YGe3 in Cmcm | r²SCAN (remark: metallic, and in good metals electrons carry most of the heat) | ratio of bulk to shear moduli (K/G): 1.41 | longitudinal speed of sound: 5.04 km/s | speed of sound (transverse waves): 3.04 km/s | average elastic wave velocity vm: 3.36 km/s | characteristic Debye temperature Θ: 365 K | κ_min: 0.82 W/m·K
lanthanum cobalt palladium phosphide (LaCoPdP2) in P4/nmm, No. 129 | r²SCAN (remark: metallic, and in good metals electrons carry most of the heat) | ratio of bulk to shear moduli (K/G): 1.92 | longitudinal speed of sound: 5.73 km/s | speed of sound (transverse waves): 3.18 km/s | average elastic wave velocity vm: 3.54 km/s | characteristic Debye temperature Θ: 416 K | κ_min: 1.0 W/m·K